First-principles data

KMo3S3 (P63/m), electrons
functional: HSE06 with spin–orbit coupling
Seebeck coefficient at 300 K (doping 1e+18 per cm³): 0 μV/K
Seebeck coefficient at 300 K (doping 1e+19 per cm³): -4 μV/K

CaNbB4 (P6/mmm)
functional: HSE12s
calculated band gap: 0.0 eV